Calculated properties

InGaN₂ (space group P3m1, No. 156) by SevenNet-0 (machine-learned potential) => unit-cell volume 55.46 Å³, number of atoms in the cell 4
Ag₅InF₈ (space group C2/m, No. 12) by r²SCAN => unit-cell volume 438.2 Å³, number of formula units Z 2
Ge₇Si₅ (space group Cm, No. 8) by GFN1-xTB (tight binding) => unit-cell volume (24 atoms) 559.5 Å³
ScAl₃O₆ (space group Pna2₁, No. 33) by r²SCAN => unit-cell volume (40 atoms) 392.0 Å³, volume per atom 9.800 Å³
Hf₅ZrGa₂O₂ (space group Amm2, No. 38) by SOGGA => unit-cell volume (20 atoms) 317.3 Å³
SnZnS₂ (space group P6̄m2, No. 187) by LDA => unit-cell volume 203.1 Å³, number of formula units Z 2, volume per atom 25.39 Å³
Hf₄C₃S (space group Cmmm, No. 65) by r²SCAN => unit-cell volume (16 atoms) 217.3 Å³
Al₃InN₄ (space group P4̄3m, No. 215) by PBEsol => unit-cell volume 92.99 Å³, number of atoms in the cell 8
Mg₃CdO₄ (space group Cmmm, No. 65) by HSE06 => unit-cell volume 165.1 Å³, number of formula units Z 2
YPt2Al3 (space group P6/mmm) by BLYP => unit-cell volume (6 atoms) 111.6 Å³
Pb₃Sn₂HgTe₆ (space group C2/m, No. 12) by HSEsol => unit-cell volume (24 atoms) 753.0 Å³, volume per atom 31.38 Å³
W₆RuCo (space group Pm3̄, No. 200) by PBEsol => unit-cell volume (Z = 1) 118.7 Å³
YOBr (space group C2/m, No. 12) by r2SCAN+D4 => unit-cell volume (24 atoms) 555.1 Å³
Ni₂Zn₂BiAs (space group P4mm, No. 99) by PBE => unit-cell volume 96.86 Å³, number of formula units Z 1
Ru₃PtNiAl₅ (space group P4mm, No. 99) by r²SCAN => unit-cell volume 131.7 Å³, number of formula units Z 1, volume per atom 13.17 Å³
LiZnVO₄ (space group P2₁, No. 4) by r²SCAN => unit-cell volume 176.4 Å³, number of atoms in the cell 14, volume per atom 12.60 Å³
Ti₅Pt (space group Cmmm, No. 65) by HSE06 => unit-cell volume (Z = 2) 195.9 Å³, volume per atom 16.33 Å³
Hg₃S₂Te (space group I4̄m2, No. 119) by Stillinger-Weber (force field) => unit-cell volume 331.9 Å³, number of formula units Z 2
In₇PAs₆ (space group R3m, No. 160) by GFN1-xTB (tight binding) => unit-cell volume (hexagonal axes, 42 atoms) 1170 Å³
ZrTi₂N₃ (space group P6̄2c, No. 190) by PBEsol => unit-cell volume 136.8 Å³, number of formula units Z 2, volume per atom 11.40 Å³
GeSi₄C₅ (space group R3m, No. 160) by PET-OMat-S+D3(BJ) (machine-learned potential) => unit-cell volume (hexagonal axes) 317.2 Å³, number of formula units Z 3
Zr₂O₃(CO₃) (space group P2₁/c, No. 14) by r2SCAN+rVV10 => unit-cell volume (Z = 4) 421.9 Å³
BaTa2P2 (space group I4/mmm) by HSE06 => unit-cell volume 218.7 Å³, number of atoms in the cell 10
Al₄PAs₂Sb (space group I4̄2m, No. 121) by GFN1-xTB (tight binding) => unit-cell volume 356.5 Å³, number of formula units Z 2